YGa2Al (P4/mmm, #123) by r2SCAN meta-GGA => nearest neighbours (Ga–Al) 2.99 Å, nearest neighbours (Y–Ga) 2.99 Å
manganese gallium nitride (Pm-3m, #221) by r2SCAN meta-GGA => reflectance (450 nm) 44 %, reflectance (550 nm) 43 %, reflectance (633 nm) 47 %, reflectance (650 nm) 47 %